Calculated properties

monoclinic SnPd₂BaSb (P2₁/m) | r²SCAN | imaginary part of the interband dielectric function at 0.5 eV: 53 | imaginary part of the interband dielectric function at 0.75 eV: 33 | imaginary part of the interband dielectric function at 1 eV: 25 | imaginary part of the interband dielectric function at 1.25 eV: 19 | imaginary part of the interband dielectric function at 1.5 eV: 16 | imaginary part of the interband dielectric function at 2 eV: 7.9
Y2Ge2Bi (P4/mbm) | r²SCAN | imaginary part of the interband dielectric function at 0.5 eV: 79 | imaginary part of the interband dielectric function at 0.75 eV: 60 | imaginary part of the interband dielectric function at 1 eV: 37 | imaginary part of the interband dielectric function at 1.25 eV: 33 | imaginary part of the interband dielectric function at 1.5 eV: 23 | imaginary part of the interband dielectric function at 2 eV: 19
cubic Au₆Sr₂Si (Fm3̄m) | r²SCAN | imaginary part of the interband dielectric function at 0.5 eV: 55 | imaginary part of the interband dielectric function at 0.75 eV: 34 | imaginary part of the interband dielectric function at 1 eV: 33 | imaginary part of the interband dielectric function at 1.25 eV: 21 | imaginary part of the interband dielectric function at 1.5 eV: 11 | imaginary part of the interband dielectric function at 2 eV: 16
cubic tantalum (Pm3̄n) | r²SCAN | imaginary part of the interband dielectric function at 0.5 eV: 140 | imaginary part of the interband dielectric function at 0.75 eV: 77 | imaginary part of the interband dielectric function at 1 eV: 51 | imaginary part of the interband dielectric function at 1.25 eV: 46 | imaginary part of the interband dielectric function at 1.5 eV: 39 | imaginary part of the interband dielectric function at 2 eV: 23
Ba3LaZn4 (P4/mmm) | r²SCAN | imaginary part of the interband dielectric function at 0.5 eV: 68 | imaginary part of the interband dielectric function at 0.75 eV: 39 | imaginary part of the interband dielectric function at 1 eV: 25 | imaginary part of the interband dielectric function at 1.25 eV: 19 | imaginary part of the interband dielectric function at 1.5 eV: 15 | imaginary part of the interband dielectric function at 2 eV: 14
rhombohedral SnAlAu₄Li₂ (R3̄m) | r²SCAN | imaginary part of the interband dielectric function at 0.5 eV: 56 | imaginary part of the interband dielectric function at 0.75 eV: 50 | imaginary part of the interband dielectric function at 1 eV: 45 | imaginary part of the interband dielectric function at 1.25 eV: 29 | imaginary part of the interband dielectric function at 1.5 eV: 21 | imaginary part of the interband dielectric function at 2 eV: 23
ZrTa2Ru (Immm) | r²SCAN | imaginary part of the interband dielectric function at 3 eV: 20 | imaginary part of the interband dielectric function at 5 eV: 14
tetragonal CoFeHfSc (P4mm) | r²SCAN | imaginary part of the interband dielectric function at 0.5 eV: 24 | imaginary part of the interband dielectric function at 0.75 eV: 26 | imaginary part of the interband dielectric function at 1 eV: 26 | imaginary part of the interband dielectric function at 1.25 eV: 21 | imaginary part of the interband dielectric function at 1.5 eV: 23 | imaginary part of the interband dielectric function at 2 eV: 20